Calculated properties

According to r2SCAN, Pb2EuAl3O8 (Pn-3m) (remark: has imaginary modes) has a most imaginary phonon frequency of -30 1/cm and a max. phonon frequency of 991 1/cm.